Simulation summary

## cementite-type Pd3Si
PBE+D3 results
volume of the conventional unit cell (16 atoms): 228.2 Å³